First-principles data

formula, symmetry, system, functional, remark, result
Sr2Ni5Zn5, #65, spin-orbit: if heavy, r2SCAN, -, "lowest principal value of ρ_e-ph at 300 K from r2SCAN with any correction for spin-orbit interaction 14.95 micro-ohm cm; r2SCAN electrical resistivity anisotropy ratio (max/min, including any SOC correction) 1.68; phonon-limited resistivity at 77 K from the Ziman formula (r2SCAN, including any spin-orbit correction) 3.58 micro-ohm cm; phonon-limited TCR at 300 K (r2SCAN, including any SOC correction) 0.354 % per K; electron transport relaxation time τ_tr at 300 K (Drude model, r2SCAN, incl. any SOC correction) 15.8 fs; Drude plasma energy at the r2SCAN level, with any correction for the spin-orbit interaction 3.89 eV"
AlHf5N8, #216, -, r2SCAN, -, bulk modulus B 218 GPa
tetragonal strontium hafnate, #140, conduction-band electrons, HSE06+SOC, -, "S (900 K, doping 1e+18 cm⁻³) -656 uV/K; S (900 K, doping 1e+19 cm⁻³) -459 uV/K; S (900 K, doping 1e+20 cm⁻³) -270 uV/K; S (900 K, doping 1e+21 cm⁻³) -116 uV/K"
VNiGa, #194, -, r2SCAN, -, mean atomic volume 12.8 Å^3/atom
BaYNO, #29, -, PBEsol, -, E_f -2.08 eV per atom
NiMn3Cr8S16, #160, -, r2SCAN, -, E_f -1.05 eV per atom
Sr3Ge2Sb4, #14, neutral vacant Sr site (Va_Sr), r2SCAN, -, M_tot(with vacancy) − M_tot(pristine) 0.00 μ_B
Sr5CaSb4, #12, 121Sb Mössbauer effect, r2SCAN+rVV10, -, site-averaged isomer shift δ_IS (rel. to InSb) 1.33 mm/s
(0001) La3Ir2 surface, #148, half a plane of La termination above 3 La, r2SCAN, -, surface energy 0.87 J m-2
Ba2SrZn6, #191, -, r2SCAN, -, "Drude plasma frequency 4.21 eV; v_F,rms 5.16 ×10⁵ m/s; electrical resistivity times electron MFP 16.1 ×10⁻¹⁶ Ω m²; smallest intraband plasma frequency 4.10 eV; plasma frequency along the direction where it is highest 4.42 eV; product of resistivity and electron mean free path along the most favourable axis 12.8 ×10⁻¹⁶ Ω m²"
Rb(NH3)2Se, #15, -, r2SCAN+rVV10, -, 4p orbital population per Se atom (occupied states) 4.7; normalized first moment of the occupied Se 4p projected density of states about E_F -2.12 eV
V5IrSi2, #115, -, LDA, doubtful: it includes the strain energy of another functional's geometry, E_f -0.65 eV per atom
(0001) Ag6ZrF12 surface, #148, 3 F termination above 3 F and 3 Ag, r2SCAN, -, tensile surface stress τ averaged over in-plane directions 0.7 N/m
Y3Fe6CoNi2, #166, -, r2SCAN, -, average Bader volume of Y 14.8 Å^3; average Bader volume of Fe 15.5 Å^3; average Bader volume of Co 16.8 Å^3; average Bader volume of Ni 15.3 Å^3
CrVO3, P-1, -, r2SCAN+U shifted to the HSE06 gap, -, calculated onset–gap separation (E_onset − E_gap) 0.01 eV; lowest photon energy with direct absorption coefficient α_dir ≥ 10 μm⁻¹ 3.12 eV; α_dir(589 nm) 0.00 per μm; ideal PCE at 0.5 μm absorber thickness (direct transitions only) 9.9 %
K3ScSb2O6, #164, -, r2SCAN, -, mean on-site interatomic force constant (IFC) for K 48 N/m; mean on-site interatomic force constant (IFC) for Sc 206 N/m; mean on-site interatomic force constant (IFC) for Sb 420 N/m; mean on-site interatomic force constant (IFC) for O 177 N/m